Simulation summary

DFT (r2SCAN) predicts that the potassium tantalum selenide KTaSe$_{2}$ (P6$_{3}$/mmc) has a volume of the unit cell of 181.0 Å³ and a number of atoms in the cell of 8.

r²SCAN+rVV10 predicts that the cesium rubidium lead selenide CsRbPbSe$_{2}$ (C2/m) has a volume of the unit cell (Z = 4) of 909.4 Å³ and a volume per atom of 45.47 Å³.

SG4 predicts that MoTa2NbC4 (Pmmm) has a volume of the unit cell of 85.98 Å³ and a number of atoms in the cell of 8.

PET-OMAD-S (machine-learned potential) gives intermetallic CdTiBi$_{2}$ (R3m) a volume of the unit cell (hexagonal axes) of 333.1 Å³, a number of formula units Z of 3 and a volume per atom of 27.76 Å³.

r²SCAN+rVV10 predicts that KCdF3 (Pnma) has a volume of the unit cell of 297.6 Å³, a number of atoms in the cell of 20 and a volume per atom of 14.88 Å³.

DFT (PBE) gives LiCuHf2Se5 (Cmcm) a volume of the unit cell (36 atoms) of 854.7 Å³.

DFT (PBE) gives SrBaTi2O6 (P4/mmm) a volume of the unit cell of 126.8 Å³ and a number of atoms in the cell of 10.

DFT (r2SCAN) gives Gd2O3 (Ia-3) a volume of the unit cell of 1260 Å³ and a number of formula units Z of 16.